Calculated properties

Q: What does r2SCAN give for Sr₃ZrTi₂O₉ [P3̄m1, No. 164]?
A: The distance to the convex hull is 21 meV atom⁻¹, the energy of cohesion is 6.55 eV per atom and the theoretical density is 5.19 g/cc.

Task: estimate the r2SCAN+rVV10 result for CsAcMnSe₃ [Cmcm, No. 63].
Answer: distance to the convex hull 44 meV atom⁻¹, energy of cohesion 4.40 eV per atom, theoretical density 5.22 g/cc and formation enthalpy with spin-orbit coupling -1.700 eV per atom

Q: What does r2SCAN+rVV10 give for K₂Ho₂PaS₆ [C2/m, No. 12] (remark: 4f levels left out)?
A: The distance to the convex hull is 25 meV atom⁻¹, the theoretical density is 4.51 g/cc, the M_tot (excl. 4f) is 1 μB per formula unit and the formation enthalpy with spin-orbit coupling is -2.093 eV per atom.

Task: estimate the r2SCAN+rVV10 result for Tl₃La₂AcSe₆ [C2/m, No. 12].
Answer: distance to the convex hull 12 meV atom⁻¹, energy of cohesion 4.61 eV per atom, theoretical density 6.80 g/cc and formation enthalpy with spin-orbit coupling -1.603 eV per atom

Task: estimate the r2SCAN+U result for ZnNiGeO₄ [P4₁22, No. 91].
Answer: distance to the convex hull 48 meV atom⁻¹ and theoretical density 6.09 g/cc

Task: estimate the r2SCAN result for hexagonal tungsten bronze-type AlF₃.
Answer: distance to the convex hull 8 meV atom⁻¹, energy of cohesion 5.42 eV per atom and theoretical density 2.86 g/cc
As measured, AlF3 (R-3c) has a cohesive energy of 5.35 eV per atom (heats of formation). As measured, AlF3 (trigonal, R-3c) has a density of 3.1 g/cm³.

Task: estimate the r2SCAN result for CaMg(AsO4)F [C2/c].
Answer: distance to the convex hull 0.0 meV atom⁻¹, energy of cohesion 5.09 eV per atom and theoretical density 3.80 g/cc
Experimentally, CaMg(AsO4)F (C2/c) has a density of 3.77 g/cm³ (tilasite, single crystal).

Q: What does r2SCAN+rVV10 give for K₆AlSb₃ [P2₁/m, No. 11]?
A: The distance to the convex hull is 0.0 meV atom⁻¹, the energy of cohesion is 2.35 eV per atom, the theoretical density is 2.89 g/cc and the formation enthalpy with spin-orbit coupling is -0.579 eV per atom.

Q: What does r2SCAN+U give for Ba₃Cr₂TaO₉ [Ama2, No. 40]?
A: The distance to the convex hull is 13 meV atom⁻¹, the theoretical density is 7.02 g/cc and the formation enthalpy with spin-orbit coupling is -2.990 eV per atom.

Task: estimate the r2SCAN+U result for Ca₂InMoO₆ [C2/m, No. 12].
Answer: distance to the convex hull 51 meV atom⁻¹ and theoretical density 5.12 g/cc

Task: estimate the r2SCAN result for PrPS₄ [I4₁/acd, No. 142] (remark: 4f levels left out).
Answer: distance to the convex hull 0.0 meV atom⁻¹ and theoretical density 3.36 g/cc

Task: estimate the r2SCAN+rVV10 result for Rb₂USe₃ [C2/m, No. 12].
Answer: distance to the convex hull 0.0 meV atom⁻¹, energy of cohesion 4.20 eV per atom, theoretical density 5.41 g/cc and formation enthalpy with spin-orbit coupling -1.573 eV per atom

Q: What does r2SCAN+rVV10 give for SmYGeI₂ [P3m1, No. 156] (remark: 4f levels left out)?
A: The distance to the convex hull is 3 meV atom⁻¹, the theoretical density is 5.64 g/cc and the formation enthalpy with spin-orbit coupling is -1.435 eV per atom.

Q: What does r2SCAN+rVV10 give for Rb₂AgU₃S₈ [Cm, No. 8]?
A: The distance to the convex hull is 61 meV atom⁻¹, the energy of cohesion is 4.90 eV per atom, the theoretical density is 4.88 g/cc and the formation enthalpy with spin-orbit coupling is -1.520 eV per atom.

Task: estimate the r2SCAN+U+rVV10 result for CuMoTeO₆ [P4̄2₁m, No. 113].
Answer: distance to the convex hull 58 meV atom⁻¹, theoretical density 5.51 g/cc and formation enthalpy with spin-orbit coupling -1.361 eV per atom

Q: What does r2SCAN+rVV10 give for Ba₈SrSb₆ [R3̄, No. 148]?
A: The distance to the convex hull is 35 meV atom⁻¹, the energy of cohesion is 3.69 eV per atom, the theoretical density is 4.89 g/cc and the formation enthalpy with spin-orbit coupling is -1.262 eV per atom.

Task: estimate the r2SCAN result for NaGdOSe [I-4m2].
Answer: distance to the convex hull 73 meV atom⁻¹, energy of cohesion 5.10 eV per atom and theoretical density 5.36 g/cc

Task: estimate the r2SCAN result for SrLaCu [Pmma].
Answer: distance to the convex hull 76 meV atom⁻¹, energy of cohesion 3.24 eV per atom and theoretical density 4.50 g/cc

Q: What does r2SCAN give for Mg₂CdWN₄ [Pmn2₁, No. 31]?
A: The distance to the convex hull is 45 meV atom⁻¹, the energy of cohesion is 4.72 eV per atom, the theoretical density is 6.10 g/cc and the formation enthalpy with spin-orbit coupling is -0.757 eV per atom.

Task: estimate the r2SCAN result for Sr₄Mg₃Ga₂ [C2/m, No. 12].
Answer: distance to the convex hull 78 meV atom⁻¹, energy of cohesion 2.21 eV per atom and theoretical density 3.16 g/cc

Q: What does r2SCAN+rVV10 give for K7O2I2Cl [I4/mmm]?
A: The distance to the convex hull is 22 meV atom⁻¹, the energy of cohesion is 2.92 eV per atom, the theoretical density is 2.70 g/cc and the formation enthalpy with spin-orbit coupling is -1.555 eV per atom.

Task: estimate the r2SCAN+U result for La₃CeO₆ [R3̄, No. 148].
Answer: distance to the convex hull 17 meV atom⁻¹ and theoretical density 5.93 g/cc

Task: estimate the r2SCAN result for CaPdO₃ [Cmcm, No. 63].
Answer: distance to the convex hull 8 meV atom⁻¹, energy of cohesion 4.62 eV per atom and theoretical density 5.76 g/cc

Task: estimate the r2SCAN+U result for K4U3TiO12 [I4/mmm].
Answer: distance to the convex hull 52 meV atom⁻¹ and theoretical density 6.22 g/cc

Task: estimate the r2SCAN+rVV10 result for Rb₆Pd₃Br₄Cl₈ [Amm2, No. 38].
Answer: distance to the convex hull 1 meV atom⁻¹, energy of cohesion 3.21 eV per atom and theoretical density 3.48 g/cc

Task: estimate the r2SCAN result for Ra₂BiScO₆ [Fm3̄m, No. 225].
Answer: distance to the convex hull 0.0 meV atom⁻¹, energy of cohesion 5.23 eV per atom, theoretical density 8.74 g/cc and formation enthalpy with spin-orbit coupling -2.551 eV per atom

Task: estimate the r2SCAN+U result for CdInVF₆ [C2, No. 5].
Answer: distance to the convex hull 68 meV atom⁻¹ and theoretical density 4.17 g/cc

Task: estimate the r2SCAN result for Rb₂CuCl₂F₄ [I4/mmm, No. 139].
Answer: distance to the convex hull 71 meV atom⁻¹, energy of cohesion 3.23 eV per atom and theoretical density 3.79 g/cc

Q: What does r2SCAN+rVV10 give for RaPtCl₅ [C2/c, No. 15]?
A: The distance to the convex hull is 3 meV atom⁻¹, the energy of cohesion is 3.71 eV per atom and the theoretical density is 5.54 g/cc.

Q: What does r2SCAN+U+rVV10 give for CoSb₂O₃Cl₂ [P1̄, No. 2]?
A: The distance to the convex hull is 0.0 meV atom⁻¹, the theoretical density is 4.66 g/cc and the formation enthalpy with spin-orbit coupling is -1.344 eV per atom.

Q: What does r2SCAN+rVV10 give for C₆H₆NO₈PrS [P1̄, No. 2] (remark: 4f levels left out)?
A: The distance to the convex hull is 206 meV atom⁻¹ and the theoretical density is 2.74 g/cc.

Q: What does r2SCAN+rVV10 give for Cs₂CuP [Cmcm, No. 63]?
A: The distance to the convex hull is 0.0 meV atom⁻¹, the energy of cohesion is 2.73 eV per atom and the theoretical density is 4.70 g/cc.